Ca2RhVO6 (P21/c); r2SCAN meta-GGA; m*_DOS (electrons): 2.7 m0; effective density of states in the conduction band at 300 K: 1.1e+20 cm⁻³; spacing of the two lowest CBs: 0.00 eV; hole effective mass m_p*: 3.7 m0; density of states effective mass of holes: 12 m0; effective density of states in the valence band at 300 K: 1e+21 cm⁻³
SrSe3 (P21); r2SCAN+rVV10; m*_DOS (electrons): 0.71 m0; effective density of states in the conduction band at 300 K: 1.5e+19 cm⁻³; spacing of the two lowest CBs: 0.58 eV; hole effective mass m_p*: 1.7 m0; density of states effective mass of holes: 3.9 m0; effective density of states in the valence band at 300 K: 1.9e+20 cm⁻³
MgRh2O4 (Pnma); r2SCAN meta-GGA; m*_DOS (electrons): 1.6 m0; effective density of states in the conduction band at 300 K: 5.1e+19 cm⁻³; spacing of the two lowest CBs: 0.23 eV; hole effective mass m_p*: 7.8 m0; density of states effective mass of holes: 17 m0; effective density of states in the valence band at 300 K: 1.8e+21 cm⁻³
MgSe2 (C2/m); r2SCAN+rVV10; m*_DOS (electrons): 0.14 m0; effective density of states in the conduction band at 300 K: 1.4e+18 cm⁻³; spacing of the two lowest CBs: 2.84 eV; hole effective mass m_p*: 0.28 m0; density of states effective mass of holes: 0.94 m0; effective density of states in the valence band at 300 K: 2.3e+19 cm⁻³
Sr2Mg2P3 (C2/m); r2SCAN meta-GGA; m*_DOS (electrons): 0.92 m0; effective density of states in the conduction band at 300 K: 2.2e+19 cm⁻³; spacing of the two lowest CBs: 0.59 eV; hole effective mass m_p*: 0.70 m0; density of states effective mass of holes: 1.2 m0; effective density of states in the valence band at 300 K: 3.1e+19 cm⁻³
LiGd2MoO6 (C2/m); r2SCAN+U; m*_DOS (electrons): 11 m0; effective density of states in the conduction band at 300 K: 9.4e+20 cm⁻³; separation between the lowest conduction band and the next one of the same spin: 0.11 eV; hole effective mass m_p*: 6.0 m0; density of states effective mass of holes: 12 m0; effective density of states in the valence band at 300 K: 1e+21 cm⁻³
Rb2AgAsCl6 (Fm-3m); r2SCAN+rVV10; m*_DOS (electrons): 0.89 m0; effective density of states in the conduction band at 300 K: 2.1e+19 cm⁻³; spacing of the two lowest CBs: 2.11 eV; hole effective mass m_p*: 0.39 m0; density of states effective mass of holes: 1.0 m0; effective density of states in the valence band at 300 K: 2.7e+19 cm⁻³
Cd(HF2)2 (Fddd); r2SCAN meta-GGA; m*_DOS (electrons): 0.51 m0; effective density of states in the conduction band at 300 K: 9.1e+18 cm⁻³; spacing of the two lowest CBs: 3.61 eV; hole effective mass m_p*: 7.7 m0; density of states effective mass of holes: 19 m0; effective density of states in the valence band at 300 K: 2e+21 cm⁻³
Rb3Dy3ZrS8 (R-3m); r2SCAN+rVV10; m*_DOS (electrons): 0.73 m0; effective density of states in the conduction band at 300 K: 1.6e+19 cm⁻³; spacing of the two lowest CBs: 0.18 eV; hole effective mass m_p*: 0.86 m0; density of states effective mass of holes: 2.0 m0; effective density of states in the valence band at 300 K: 7.2e+19 cm⁻³
CsRbNbCl6 (P-31c); r2SCAN+rVV10; m*_DOS (electrons): 7.1 m0; effective density of states in the conduction band at 300 K: 4.8e+20 cm⁻³; separation between the lowest conduction band and the next one of the same spin: 0.00 eV; energy separation to the opposite-spin conduction band minimum: 0.43 eV; hole effective mass m_p*: 7.5 m0; density of states effective mass of holes: 3.8 m0
Na3LiSn2O6 (C2/m); r2SCAN meta-GGA; m*_DOS (electrons): 0.37 m0; effective density of states in the conduction band at 300 K: 5.6e+18 cm⁻³; spacing of the two lowest CBs: 3.57 eV; hole effective mass m_p*: 6.4 m0; density of states effective mass of holes: 14 m0; effective density of states in the valence band at 300 K: 1.3e+21 cm⁻³
Tl2HgCl2F2 (I4/mmm); r2SCAN+rVV10; m*_DOS (electrons): 0.56 m0; effective density of states in the conduction band at 300 K: 1.1e+19 cm⁻³; spacing of the two lowest CBs: 3.31 eV; hole effective mass m_p*: 1.5 m0; density of states effective mass of holes: 4.5 m0; effective density of states in the valence band at 300 K: 2.4e+20 cm⁻³
BaBiBSe4 (C2/m); r2SCAN+rVV10; m*_DOS (electrons): 3.5 m0; effective density of states in the conduction band at 300 K: 1.7e+20 cm⁻³; spacing of the two lowest CBs: 0.02 eV; hole effective mass m_p*: 0.67 m0; density of states effective mass of holes: 0.92 m0; effective density of states in the valence band at 300 K: 2.2e+19 cm⁻³
LiYb2OsO6 (P21/c); r2SCAN meta-GGA; m*_DOS (electrons): 17 m0; effective density of states in the conduction band at 300 K: 1.7e+21 cm⁻³; separation between the lowest conduction band and the next one of the same spin: 0.05 eV; hole effective mass m_p*: 5.0 m0; density of states effective mass of holes: 11 m0; effective density of states in the valence band at 300 K: 8.8e+20 cm⁻³
Tb7MnI12 (R-3); r2SCAN+rVV10; m*_DOS (electrons): 5.7 m0; effective density of states in the conduction band at 300 K: 3.4e+20 cm⁻³; separation between the lowest conduction band and the next one of the same spin: 0.08 eV; hole effective mass m_p*: 3.4 m0; density of states effective mass of holes: 7.7 m0; effective density of states in the valence band at 300 K: 5.3e+20 cm⁻³
AcPSe (I4mm); r2SCAN+rVV10; m*_DOS (electrons): 4.0 m0; effective density of states in the conduction band at 300 K: 2e+20 cm⁻³; spacing of the two lowest CBs: 0.15 eV; hole effective mass m_p*: 2.4 m0; density of states effective mass of holes: 3.6 m0; effective density of states in the valence band at 300 K: 1.7e+20 cm⁻³
Cs2SrCeO4 (P2/m); r2SCAN meta-GGA; m*_DOS (electrons): 18 m0; effective density of states in the conduction band at 300 K: 1.9e+21 cm⁻³; spacing of the two lowest CBs: 0.03 eV; hole effective mass m_p*: 1.9 m0; density of states effective mass of holes: 4.7 m0; effective density of states in the valence band at 300 K: 2.6e+20 cm⁻³
Ba5Cr3O12F (P63); r2SCAN+U; m*_DOS (electrons): 14 m0; effective density of states in the conduction band at 300 K: 1.3e+21 cm⁻³; separation between the lowest conduction band and the next one of the same spin: 0.00 eV; energy separation to the opposite-spin conduction band minimum: 0.83 eV; hole effective mass m_p*: 37 m0; density of states effective mass of holes: 13 m0
NpP2O7 (Pa-3); r2SCAN meta-GGA; m*_DOS (electrons): 6.6 m0; effective density of states in the conduction band at 300 K: 4.3e+20 cm⁻³; separation between the lowest conduction band and the next one of the same spin: 0.00 eV; energy separation to the opposite-spin conduction band minimum: 0.41 eV; hole effective mass m_p*: 6.5 m0; density of states effective mass of holes: 5.8 m0
Cs2NaPCl6 (Fm-3m); r2SCAN+rVV10; m*_DOS (electrons): 1.4 m0; effective density of states in the conduction band at 300 K: 4.3e+19 cm⁻³; spacing of the two lowest CBs: 0.92 eV; hole effective mass m_p*: 2.5 m0; density of states effective mass of holes: 8.5 m0; effective density of states in the valence band at 300 K: 6.2e+20 cm⁻³
BaAgMgF7 (P21/c); r2SCAN meta-GGA; m*_DOS (electrons): 20 m0; effective density of states in the conduction band at 300 K: 2.2e+21 cm⁻³; separation between the lowest conduction band and the next one of the same spin: 0.00 eV; density of states effective mass of holes: 27 m0; effective density of states in the valence band at 300 K: 3.6e+21 cm⁻³; valence-band separation E_v1 − E_v2 within the VBM spin channel: 0.00 eV
K2MnZr3S8 (R3m); r2SCAN+rVV10; m*_DOS (electrons): 2.1 m0; effective density of states in the conduction band at 300 K: 7.6e+19 cm⁻³; separation between the lowest conduction band and the next one of the same spin: 0.00 eV; hole effective mass m_p*: 2.3 m0; density of states effective mass of holes: 4.9 m0; effective density of states in the valence band at 300 K: 2.8e+20 cm⁻³
Ca2MnSnCl8 (P2/m); r2SCAN+U+rVV10; m*_DOS (electrons): 2.6 m0; effective density of states in the conduction band at 300 K: 1.1e+20 cm⁻³; separation between the lowest conduction band and the next one of the same spin: 0.25 eV; hole effective mass m_p*: 1.2 m0; density of states effective mass of holes: 1.7 m0; effective density of states in the valence band at 300 K: 5.6e+19 cm⁻³
C28H40NiO2P2 (P-1); r2SCAN+rVV10; m*_DOS (electrons): 9.6 m0; effective density of states in the conduction band at 300 K: 7.5e+20 cm⁻³; spacing of the two lowest CBs: 0.02 eV; density of states effective mass of holes: 20 m0; effective density of states in the valence band at 300 K: 2.2e+21 cm⁻³; ΔE(VB1–VB2): 0.19 eV